Calculated properties

1. Au6LiAg (Cmmm): DFT-PBEsol unit cell volume 263.7 Å³, number of atoms in the cell 16
2. MnSn5O12 (Pmmm): r2SCAN+rVV10 cell volume V (Z = 2) 416.9 Å³, volume per atom 11.58 Å³
3. Rh2Ga2Ge (P-3m1): DFT-HSE06 cell volume 76.93 Å³, number of formula units Z 1
4. Zr2MnGe2 (P4/mbm): DFT-r2SCAN conventional cell volume 180.3 Å³, number of atoms in the cell 10, volume per atom 18.03 Å³
5. BP (Fm-3m): MS2 cell volume (Z = 4) 78.20 Å³
6. chalcopyrite copper gallium diselenide: DFT-PBEsol volume of the conventional unit cell (16 atoms) 347.4 Å³
7. MgZn5O6 (P31m): DFT-PBE unit cell volume (12 atoms) 147.7 Å³
8. Ca2Ir3ZnGa4 (P-4m2): DFT-r2SCAN unit cell volume 181.7 Å³, number of formula units Z 1
9. Pd2Mg3 (P-3m1): MACE-MPA-0 (machine-learned potential) unit cell volume 95.96 Å³, number of formula units Z 1
10. scandium monosulfide (Immm): DFT-PBE conventional cell volume 70.46 Å³, number of formula units Z 2, volume per atom 17.61 Å³
11. SiSe (Cmc21): r2SCAN+rVV10 unit cell volume (8 atoms) 195.2 Å³
12. Cs2AgGeBr4Cl2 (I4/mmm): r2SCAN+rVV10 unit-cell volume 599.4 Å³, number of atoms in the cell 20, volume per atom 29.97 Å³